Task: estimate the HSE06+SOC result for electrons as charge carriers in AsP₃ (Cm).
Answer: thermopower at 600 K for a doping level of 1e+18 cm⁻³ -512 μV/K, thermopower at 600 K for a doping level of 1e+19 cm⁻³ -403 μV/K, thermopower at 600 K for a doping level of 1e+20 cm⁻³ -218 μV/K and thermopower at 600 K for a doping level of 1e+21 cm⁻³ -78 μV/K

Task: estimate the HSE06+SOC result for electrons in SnSb2Te4 (R-3m).
Answer: thermopower at 600 K for a doping level of 1e+18 cm⁻³ -5 μV/K, thermopower at 600 K for a doping level of 1e+19 cm⁻³ -196 μV/K and thermopower at 600 K for a doping level of 1e+20 cm⁻³ -112 μV/K